crystal	theory	remark	result
Ir(001) on Al2O3(0001) (corundum structure)	r²SCAN+rVV10 with HSE06 band edges	-	electron injection barrier 5.54 eV
TiCr2 contact to CdSe (10-10)	r²SCAN with HSE06 band edges	this method failed its lab check	electron injection barrier -0.16 eV; hole injection barrier 1.58 eV